* Sb3AlAs4 (Pmm2): GGA-PBEsol unit-cell volume (Z = 1) 188.9 Å³, volume per atom 23.62 Å³
* NaTmW2O8 (P2/c): r²SCAN unit-cell volume (24 atoms) 291.8 Å³, volume per atom 12.16 Å³
* Ti6Mo2Al3Co (#65): PET-OMat-S (machine-learned potential) unit-cell volume (Z = 2) 375.4 Å³
* Ba2AgCd4Al3 (P-4m2): DFT-LDA unit-cell volume (10 atoms) 242.6 Å³
* PdCu2In (P4/mmm): DFT-LDA unit-cell volume 55.55 Å³, number of formula units Z 1
* K2MnCl4Br2 (I4/mmm): r²SCAN unit-cell volume (18 atoms) 487.4 Å³
* Nb2N3 (#62): PET-OMAD-S (machine-learned potential) unit-cell volume (Z = 4) 196.3 Å³, volume per atom 9.815 Å³
* Cu2Ta3 (#164): LAK unit-cell volume 86.54 Å³, number of atoms in the cell 5
* NdBi2O4Cl (#123): r²SCAN unit-cell volume (8 atoms) 140.0 Å³
* Fe2Rh3Si (R-3m): r²SCAN unit-cell volume (hexagonal axes, 36 atoms) 481.7 Å³
* SrRhZn (#187): mBEEF unit-cell volume 70.46 Å³, number of atoms in the cell 3
* RbKGeF6 (#156): SevenNet-0 (machine-learned potential) unit-cell volume 146.3 Å³, number of atoms in the cell 9
* rhombohedral perovskite LaCuO3: r2SCAN+U unit-cell volume (hexagonal axes, Z = 6) 345.9 Å³
* BN (#187): DFT-LDA unit-cell volume 34.86 Å³, number of atoms in the cell 4, volume per atom 8.716 Å³
* KRhBr4 (#15): r2SCAN+rVV10 unit-cell volume 743.8 Å³, number of atoms in the cell 24
* LaCu3O4 (#223): r²SCAN unit-cell volume 189.8 Å³, number of atoms in the cell 16
* PbZrO3 (#62): PET-OMat-S+D3(BJ) (machine-learned potential) unit-cell volume (20 atoms) 283.2 Å³
* Y6RuCl10 (#2): r2SCAN+rVV10 unit-cell volume 461.0 Å³, number of atoms in the cell 17
* magnesite (MgCO3) (#167): DFT-LDA unit-cell volume (hexagonal axes) 267.1 Å³, number of atoms in the cell 30, volume per atom 8.904 Å³
* In4Bi3Se (#121): SevenNet-0 (machine-learned potential) unit-cell volume 614.2 Å³, number of formula units Z 2, volume per atom 38.39 Å³
* Y2OH4 (#166): HSE unit-cell volume (hexagonal axes) 202.5 Å³, number of atoms in the cell 21
* gamma-CsPbI3: r2SCAN+rVV10 unit-cell volume (Z = 4) 934.0 Å³
* Mg2Zn2S3Te (#160): r²SCAN unit-cell volume (hexagonal axes) 561.1 Å³, number of formula units Z 3
* Na3Sr3P2Sb (#189): mBEEF unit-cell volume (9 atoms) 246.0 Å³, volume per atom 27.33 Å³